DFT results

1. ScMg5 (Cmmm): r²SCAN average vacancy-set energy 1.00 eV
2. CdZn4S4Se (I-4m2): LDA elastic constant C$_{33}$ 106.8 GPa, elastic constant C$_{44}$ 41.98 GPa, ν (Hill average) 0.326, longitudinal wave velocity of the polycrystalline aggregate 5.027 km/s, transverse acoustic velocity v$_{T}$ in polycrystalline form 2.553 km/s, Θ$_{D}$ (elastic) 312.0 K
3. BaAl(BO$_{3}$)F$_{2}$ (P6$_{3}$/m): r²SCAN O 2p orbital occupancy per atom 5.1, occupied O 2p band center relative to the valence band maximum -2.09 eV, F 2p orbital occupancy per atom 5.7, occupied F 2p band center relative to the valence band maximum -2.72 eV
4. wolframite-type MgWO$_{4}$ (P2/c): r2SCANh (remark: the highest polar mode's) transverse optical phonon frequency at the Γ point 892 cm-1
5. SrCa$_{6}$Mg$_{5}$ (Cmmm): r²SCAN ratio of absorption cross-section to particle volume for a small sphere suspended in water at wavelengths of 400 to 700 nm 44 μm²/μm³, ratio of absorption cross-section to particle volume for a small sphere suspended in water at wavelengths of 700 to 1350 nm 4.9 μm²/μm³
6. ScVPt$_{2}$Sn$_{2}$ (010) (Pmn2$_{1}$), outermost layer VPtSn, subsurface Pt: r²SCAN outward shift δz of outer Sn atoms with respect to mid-slab 0.14 angstrom, outward shift δz of outer V atoms with respect to mid-slab -0.19 angstrom, outward shift δz of outer Pt atoms with respect to mid-slab -0.14 angstrom
7. Ba$_{3}$ZnO$_{4}$ (Pmm2): r²SCAN formation energy per atom -2.43 eV/atom
8. CoMnCr$_{2}$Se$_{6}$ (R3): HSE calculated band gap E$_{g}$ 0.00 eV
9. AgZnCoF6 (Cc, #9): r2SCAN+U shifted to the HSE06 gap calculated absorption edge offset above E$_{g}$ 0.01 eV, direct optical absorption onset E$_{onset}$ at 10 μm⁻¹ 1.92 eV, linear absorption coefficient (direct transitions, 589 nm) 34 per μm, ideal PCE at 0.5 μm absorber thickness (direct transitions only) 23.7 %
10. CaCuRhF$_{6}$ (P4$_{2}$nm): r²SCAN main component V$_{zz}$ of the EFG tensor at Ca 2.24 ×10²¹ V/m², quadrupole asymmetry parameter for calcium 0.08, magnitude of the Ca quadrupole coupling constant 2.21 MHz, highest pure quadrupole resonance frequency of calcium 0.473 MHz, main component V$_{zz}$ of the EFG tensor at Cu 1.02 ×10²¹ V/m², quadrupole asymmetry parameter for copper 0.87
11. lapieite (CuNiSbS$_{3}$): r2SCAN with spin–orbit coupling (remark: The undoped crystal's own electrons and holes change the coefficient by 10 μV/K or more up to 10¹⁹ per cm³ at 600 K and up to 10²⁰ at 900 K, and the second set's often at heavier doping and lower temperature too. Those values hang on the gap, and on giving electrons and holes the same relaxation time. r2SCAN usually makes a gap too narrow) Seebeck tensor component S$_{aa}$ at 300 K without doping 148 μV K⁻¹, Seebeck tensor component S$_{aa}$ at 600 K without doping 134 μV K⁻¹, Seebeck tensor component S$_{aa}$ at 900 K without doping 115 μV K⁻¹, thermoelectric power of the undoped crystal parallel to the b axis at 300 K -273 μV K⁻¹, thermoelectric power of the undoped crystal parallel to the b axis at 600 K 42 μV K⁻¹, thermoelectric power of the undoped crystal parallel to the b axis at 900 K 73 μV K⁻¹
12. TiNb$_{2}$Ru$_{4}$Al (R$\bar{3}$m), R-3m order with 50% unlike pairs: SG4 average DOS within approximately ±0.4 eV of the Fermi level 0.563 states/eV per atom
13. YNiAl2 (Cmcm): optB86b-vdW formation energy per atom -0.67 eV/atom
14. CaGa$_{2}$Cl$_{8}$ (C2/m): r2SCAN+rVV10 single-crystal elastic constant C11 21.0 GPa, single-crystal elastic constant C12 9.3 GPa, single-crystal elastic constant C13 8.1 GPa, single-crystal elastic constant C22 9.4 GPa, single-crystal elastic constant C23 8.3 GPa, single-crystal elastic constant C33 27.2 GPa
15. Cu$_{2}$MgSiSe$_{3.583}$S$_{0.417}$ (Pmn2$_{1}$), randomly mixed alloy: r²SCAN mean Cu–Se NN distance 2.42 angstrom, mean Cu–S NN distance 2.29 angstrom, mean Mg–Se NN distance 2.59 angstrom, mean Mg–S NN distance 2.49 angstrom, mean Si–Se NN distance 2.30 angstrom, mean Si–S NN distance 2.16 angstrom
16. Na$_{2}$PdF$_{4}$ (P2$_{1}$/c): r²SCAN single-crystal elastic constant C11 57.7 GPa, single-crystal elastic constant C12 39.2 GPa, single-crystal elastic constant C13 29.8 GPa, single-crystal elastic constant C22 108 GPa, single-crystal elastic constant C23 32.0 GPa, single-crystal elastic constant C33 59.1 GPa
17. In$_{5}$Al$_{3}$Sb$_{8}$ (R3m): HSEsol+SOC calculated band gap E$_{g}$ 0.66 eV
18. Cu$_{3}$NbSeS$_{3}$ (R3m), at 300 K: r²SCAN a-axis κ$_{ph}$ within one 100 nm crystallite 2.5 W m-1 K-1, lattice thermal conductivity κ$_{L}$ of an individual 100 nm crystallite along the b axis 2.5 W m-1 K-1, intragrain lattice thermal conductivity along c for a grain size of 100 nm 2.7 W m-1 K-1
19. C$_{12}$H$_{10}$Co$_{2}$O$_{11}$S$_{2}$ (C2/c): r2SCAN+rVV10 Bader volume averaged over Co sites 9.1 Å3, Bader volume averaged over H sites 3.6 Å3, Bader volume averaged over C sites 8.8 Å3, Bader volume averaged over O sites 15.5 Å3, Bader volume averaged over S sites 22.2 Å3
20. 3R-MoSe$_{2}$, H$_\text{i}$ center, in the growth that favours it most: r2SCAN+rVV10 with HSE06 band edges defect formation energy of the +1 charge state for E$_{F}$ at the valence band edge 0.91 eV, defect formation energy of the 0 charge state for E$_{F}$ at the valence band edge 1.91 eV, defect formation energy of the -1 charge state for E$_{F}$ at the valence band edge 3.50 eV
21. ZnWN$_{2}$ (P6$_{3}$/mmc), N$_\text{i}$ center: HSE (remark: further charges may be stable) (0/−1) charge transition level above the VBM 0.01 eV, (0/−1) charge transition level below the CBM 0.95 eV
22. monoclinic HfO$_{2}$ (P2$_{1}$/c), N$_\text{O}$–Sr$_\text{Hf}$: PBE0 (+3/+2) charge transition level above the VBM 1.43 eV, (−1/−3) charge transition level above the VBM 3.05 eV
23. HgZnS$_{2}$ (010) (Pmc2$_{1}$), outermost layer HgS, subsurface Zn: r²SCAN directionally averaged tensile surface stress 0.2 N/m
24. RbYbSiS4 (P212121): r2SCAN+rVV10 Si–S nearest-neighbor distance 2.10 angstrom, Yb–S nearest-neighbor distance 2.73 angstrom, Rb–S nearest-neighbor distance 3.25 angstrom